When monoclinic InGaTe3 (Cc, monoclinic) is calculated with a thermal average over PBEsol's bands (fitted to HSE06's, with spin-orbit coupling), the m*_cond (electrons, HSE06 bands) is 0.322 mₑ and the conductivity effective mass of holes from the HSE06 band structure is 0.361 mₑ. When orthorhombic YInN2 (Pmma, orthorhombic) is calculated with a thermal average over PBEsol's bands (fitted to HSE06's), the m*_cond (electrons, HSE06 bands) is 0.227 mₑ.